Li2Cu5S5 [C2] by r²SCAN → reflectance contrast between polarisations at 633 nm 5 points, imaginary part of the interband dielectric function averaged over 800–2500 nm 4.8, average C_abs/V of a small sphere in water (λ = 700–1350 nm) 43.9 μm² per μm³, average C_abs/V of a small sphere in water (λ = 400–700 nm) 10.5 μm² per μm³
In3O2 [P-3m1], wavelength: 633, thickness: 10 by GGA-PBEsol → reflectance contrast between polarisations at 633 nm 51 points, red-green coordinate a* minus yellow-blue coordinate b* 2.0